First-principles data

r2SCAN shifted to the HSE06 gap predicts that NdPaO4 (R-3m) has a zero-frequency electronic refractive index of 2.13, a clamped-ion dielectric permittivity ε(∞) of 4.52, a refractive index at 589 nm of 2.17, a long-wavelength Δn of 0.045, a birefringence (λ = 589 nm) of 0.044 and an Abbe's number of 34.

PET-OMat-S (machine-learned potential) gives In6N2P3As (Cm) a B_0 of 68 GPa.

DFT-r2SCAN predicts that Ba2RhPtZn6 (Fm-3m) has a V_zz(Ba) of 0.00 ×10²¹ V/m², a V_zz(Rh) of 0.00 ×10²¹ V/m², a V_zz(Pt) of 0.00 ×10²¹ V/m², a V_zz(Zn) of -14.1 ×10²¹ V/m², an EFG asymmetry parameter η at the Zn site of 0.00 and a Zn NQCC (absolute value) of 41.5 MHz.

r2SCAN+rVV10 gives PuSe2Cl4 (P-1) a ρλ product along the least favorable axis of 562 ×10⁻¹⁶ Ω m² and a degree of spin polarization of the current of -35 %.